First-principles data

vdW-DF3-opt2 gives CuSnGe2O6 (R3) a unit cell volume (hexagonal axes, 30 atoms) of 350.3 Å³.
vdW-DF2 predicts that AgNCS (P21/m) has a unit cell volume of 170.6 Å³, a number of atoms in the cell of 8 and a volume per atom of 21.32 Å³.
r2SCAN meta-GGA predicts that MoSi2 (Cmcm) has a unit cell volume (Z = 4) of 162.6 Å³.
HSE06 hybrid DFT predicts that ZnSr (Cmcm) has a unit cell volume (8 atoms) of 263.0 Å³.
r2SCAN meta-GGA gives Zr6CoAs2 (P-62m) a unit cell volume (9 atoms) of 174.2 Å³.
rVV10 predicts that ZrMo3S6Te2 (Imm2) has a unit cell volume of 517.1 Å³ and a number of atoms in the cell of 24.
PBEsol+SOC gives NiAs-type PtSb (P63/mmc) a unit cell volume (Z = 2) of 82.22 Å³ and a volume per atom of 20.55 Å³.
r2SCAN meta-GGA gives Cs2CaICl3 (Immm) a unit cell volume (14 atoms) of 578.5 Å³.
MACE-MPA-0 (machine-learned potential) predicts that In4CuRh3 (P4/mmm) has a unit cell volume (Z = 1) of 135.9 Å³.
DFT-LDA predicts that HBr (P63/mmc) has a unit cell volume of 65.98 Å³ and a number of atoms in the cell of 4.
MACE-MPA-0 (machine-learned potential) predicts that Ni9Fe2Mn (Cmmm) has a unit cell volume (24 atoms) of 270.0 Å³ and a volume per atom of 11.25 Å³.
r2SCAN meta-GGA predicts that Ruddlesden–Popper Ti2Sr3O7 (I4/mmm) has a unit cell volume of 309.8 Å³, a number of formula units Z of 2 and a volume per atom of 12.91 Å³.
r2SCAN meta-GGA predicts that ZrHf2Mg3N6 (C2/m) has a unit cell volume of 269.5 Å³ and a number of atoms in the cell of 24.
PET-MAD-S 1.6 (machine-learned potential) predicts that Mg2SiO4 (Fd-3m) has a unit cell volume (56 atoms) of 523.8 Å³.
r2SCAN meta-GGA gives cubic perovskite NiRbF3 a unit cell volume (5 atoms) of 66.88 Å³ and a volume per atom of 13.38 Å³.
PET-OMat-S (machine-learned potential) predicts that MoFe (Pm-3m) has a unit cell volume (Z = 1) of 27.30 Å³.
HSE06 hybrid DFT predicts that Cd2ZnS3 (P-3m1) has a unit cell volume of 113.6 Å³, a number of formula units Z of 1 and a volume per atom of 18.94 Å³.
DFT (PBEsol) predicts that KInH2F4 (I422) has a unit cell volume of 227.3 Å³ and a number of formula units Z of 2.
MS0 gives chalcopyrite GaCuTe2 a unit cell volume of 429.4 Å³ and a number of atoms in the cell of 16.
r2SCAN meta-GGA predicts that HfCaTeO6 (Pna21) has a unit cell volume of 455.4 Å³ and a number of atoms in the cell of 36.
HSE06 hybrid DFT gives PbSn3Rh2 (Fmm2) a unit cell volume of 480.1 Å³, a number of atoms in the cell of 24 and a volume per atom of 20.00 Å³.
r2SCAN meta-GGA predicts that Bi2GeTeO8 (P2/c) has a unit cell volume (24 atoms) of 328.6 Å³.
r2SCAN meta-GGA predicts that Pd5B (P21/c) has a unit cell volume of 331.9 Å³ and a number of formula units Z of 4.
rVV10 predicts that HfZr2S3Te3 (Cm) has a unit cell volume (Z = 2) of 493.4 Å³.
MACE-MPA-0 (machine-learned potential) predicts that CdSiO3 (R32) has a unit cell volume (hexagonal axes) of 314.6 Å³ and a number of formula units Z of 6.
r2SCAN+rVV10 predicts that Dy3SrSi4 (Pmn21) has a unit cell volume of 360.8 Å³ and a number of formula units Z of 2.
PBE+D3(BJ) predicts that Ga2SbAs (P3m1) has a unit cell volume of 103.3 Å³ and a number of formula units Z of 1.
HSE06 hybrid DFT gives PbLiRbCl6 (P312) a unit cell volume (9 atoms) of 284.0 Å³.
MACE-MPA-0 (machine-learned potential) gives AsAlO3 (R3m) a unit cell volume (hexagonal axes) of 179.7 Å³ and a number of atoms in the cell of 15.
DFT (PBEsol) gives NiCu3 (P4/mmm) a unit cell volume (Z = 1) of 44.12 Å³ and a volume per atom of 11.03 Å³.
r2SCAN meta-GGA predicts that KAlTi2O6 (C2/c) has a unit cell volume of 591.2 Å³, a number of formula units Z of 4 and a volume per atom of 14.78 Å³.
r2SCAN meta-GGA predicts that La5Si2O12 (C2/m) has a unit cell volume (38 atoms) of 545.3 Å³ and a volume per atom of 14.35 Å³.